First-principles data

crystal & space group & system & functional & remark & result \\
\hline
TmPd2In & Fm-3m & - & r2SCAN meta-GGA & - & unscreened free-electron (Drude) plasma energy 6.18 eV; lowest bulk plasmon energy 12.29 eV; LSPR quality factor −ε′/ε″ (λ = 633 nm) 1.7; solar absorptance α$_{s}$ (opaque) 32 %; daylight transmission at 10 nm thickness 58 %; mean interband ε″ (800–2500 nm) 29 \\
Ag-Sn compound Ag$_{7}$Sn & Fm-3m & - & r2SCAN meta-GGA & - & formation enthalpy 0.0 eV/atom \\
zinc-blende BePo & F-43m & at 600 K & r2SCAN meta-GGA & - & 3rd-order/2nd-order force ratio in percent for thermal displacements with classical statistics 25; percent of heat-carrying phonon scattering due to four-phonon processes 19; percentage of lattice thermal conductivity from wave-like tunnelling 1 \\
silver tantalum oxide Ag$_{2}$Ta$_{4}$O$_{11}$ & R-3c & Ta$_\text{i}$ & r2SCAN with HSE06 band edges & further charges may be stable & (+/2+) thermodynamic transition level above the valence band edge 3.66 eV; (+/2+) thermodynamic transition level below the conduction band edge 0.47 eV \\
ZrO$_{2}$(100) (Pca2$_{1}$)/BaNiF$_{6}$(10-10) (R-3m) & - & - & r2SCAN+rVV10 & - & separation work 0.65 J m⁻²; shortest distance across the interface 2.10 angstrom; interface dipole potential -0.30 eV \\
Li5NbO5 & C2/m & O vacancy, site 4i at 0.16 0 0.82, in the growth that favours it most & r2SCAN with HSE06 band edges & further charges may be stable & midgap formation energy -1.79 eV \\
Ba$_{7}$Bi$_{2}$AsO$_{2}$ & I4/mmm & - & r2SCAN+rVV10 & - & elastic shear modulus 19.5 GPa; elastic modulus (E) 50.0 GPa; Poisson's ratio (μ) 0.28; mass per unit volume 6.12 g/cm3; bulk modulus 38.4 GPa; universal anisotropy index A^U 0.13 \\
BaMg$_{3}$GeN$_{4}$ & Cm & at 600 K & r2SCAN meta-GGA & - & median mean free path of heat-carrying phonons 17 nm; median v$_{g}$ (heat carriers) 3.0 km/s; κ-weighted median phonon relaxation time 5.8 ps \\
RbCaCO$_{3}$F & P-6m2 & - & r2SCAN meta-GGA & - & computed smallest direct gap 4.965 eV \\
CaMn(BO$_{3}$)$_{2}$(10-11) surface & R-3 & outermost layer O, subsurface a half-occupied layer of Ca and B & r2SCAN+U & - & specific surface energy 1.1 J m⁻² \\
K3Sm2TbTe6 & C2/m & - & r2SCAN+rVV10 & 4f levels left out & ΔE$_{hull}$ 0.0 meV/atom; mass per unit volume 5.21 g/cm3; energy of formation including the spin-orbit interaction -1.655 eV/atom \\
C$_{9}$H$_{15}$NO$_{7}$S & P1 & - & r2SCAN+rVV10 & - & S quadrupolar coupling magnitude 11.0 MHz; max. NQR freq. (S) 5.76 MHz \\
Pt-In compound Pt$_{7}$In & Fm-3m & - & HSE06 hybrid DFT & - & bulk modulus K 246 GPa \\
scandium hafnium aluminum carbide ScHf$_{2}$AlC & P4/mmm & - & r2SCAN meta-GGA & - & 3d orbital population per Sc atom (occupied states) 1.8; occupied Sc 3d band center relative to the Fermi level -2.35 eV; 5d orbital population per Hf atom (occupied states) 3.0; occupied Hf 5d band center relative to the Fermi level -2.63 eV; 3p orbital population per Al atom (occupied states) 2.6; occupied Al 3p band center relative to the Fermi level -2.39 eV \\
C$_{15}$H$_{7}$F$_{3}$N$_{2}$OS & P-1 & - & r2SCAN+rVV10 & - & ΔE$_{hull}$ 370 meV/atom; E$_{coh}$ 5.36 eV/atom; mass per unit volume 1.61 g/cm3 \\
yttrium scandium vanadium oxide YScV$_{2}$O$_{8}$ & I-4m2 & - & r2SCAN meta-GGA & - & ΔE$_{hull}$ 17 meV/atom; E$_{coh}$ 6.55 eV/atom; mass per unit volume 4.02 g/cm3 \\
Ba-Pd-Pt-Au compound Ba$_{2}$PdPtAu$_{6}$ & C2/m & - & r2SCAN meta-GGA & - & imaginary part of the interband dielectric function at 3 eV 9.2; imaginary part of the interband dielectric function at 5 eV 4.5 \\
Zn$_{2}$InPN$_{4}$ & Pmn2$_{1}$ & - & r2SCAN meta-GGA & - & volume 12 Å^3/atom \\
Ba2Ag6Ga3 & P-62m & - & r2SCAN meta-GGA & - & mean interband ε″ (800–2500 nm) 37 \\
Ru-Ag-Ni-Al compound Ru$_{2}$AgNiAl$_{4}$ & P4mm & - & mTASK & - & D(E) averaged from about 0.2 eV below to about 0.2 eV above E$_{F}$ 0.391 states/eV per atom \\
Cu$_{2}$SiS$_{3}$ & Cmc2$_{1}$ & - & r2SCAN meta-GGA & - & VBM shift per unit temperature at 300 K excluding lattice expansion 0.00 meV/K; zero-point renormalization of the valence band maximum at fixed lattice parameters 22 meV; phonon-induced shift of the valence band top at T = 300 K in a fixed cell 17 meV \\
zinc gallium tin arsenide ZnGa$_{2}$SnAs$_{4}$ & I-42m & - & HSE06 hybrid DFT & - & computed energy band gap 1.0 eV \\
LaAsO$_{4}$ & I4$_{1}$/amd & - & PET-OMat-S (machine-learned potential) & without LO-TO splitting & ω$_{max}$(Γ) 807 cm^-1 \\
Sr6Sn2NSe & Fm-3m & - & r2SCAN+rVV10 & - & Sr-site V$_{zz}$ -14.5 ×10²¹ V/m²; EFG asymmetry parameter η at the Sr site 0.00; Sr quadrupolar coupling magnitude 107 MHz; max. NQR freq. (Sr) 17.8 MHz; Sn-site V$_{zz}$ 0.00 ×10²¹ V/m²; N-site V$_{zz}$ 0.00 ×10²¹ V/m² \\
cesium rubidium silver arsenide Cs$_{3}$RbAg$_{2}$As$_{2}$ & Pm & - & r2SCAN+rVV10 shifted to the HSE06 gap & - & long-wavelength refractive index 2.58; ion-clamped dielectric constant 6.65; refractive index n (λ = 589 nm) 3.21; Δn (long-wavelength limit) 0.337; birefringence at 589 nm 0.855; direct optical absorption onset E$_{onset}$ at 1 μm⁻¹ 1.87 eV \\
Os(0001) in contact with PbF$_{2}$(110) & - & - & r2SCAN+rVV10 & this method failed a lab check: a work of adhesion's change between two substrates & ideal work of separation (W$_{sep}$) 0.81 J m⁻²; min(W$_{sep}$, 2γ_metal) 0.81 J m⁻²; contact angle θ 141 degrees \\
magnesium nickel silicide Mg$_{2}$Ni$_{4}$Si$_{3}$ & Cmce & - & r2SCAN meta-GGA & - & R(450 nm) 48 %; R(550 nm) 57 %; R(633 nm) 59 %; R(650 nm) 60 % \\
vanadium chromium carbide V$_{3}$CrC & C2/m & - & r2SCAN meta-GGA & - & maximum sphere-projected spin moment 1.00 Bohr magnetons \\
Hf-Mo-Al compound Hf$_{2}$MoAl$_{3}$ & R-3m & - & r2SCAN meta-GGA & - & smallest aluminum–aluminum separation d$_{min}$ 2.63 angstrom; nearest-neighbour Mo–Al distance 2.66 angstrom; nearest-neighbour Hf–Al distance 3.08 angstrom \\
Cs2LiMnBr6 & P-3m1 & - & r2SCAN+U+rVV10 & - & volume 31 Å^3/atom \\
Mg5RhPt6 & Immm & - & r2SCAN meta-GGA & - & bulk modulus K 156 GPa \\
Ba3Ca4Au4 & Immm & - & r2SCAN meta-GGA & - & elastic stiffness constant C$_{44}$ 6.9 GPa; elastic stiffness constant C$_{55}$ 9.9 GPa; elastic stiffness constant C$_{66}$ 17.0 GPa \\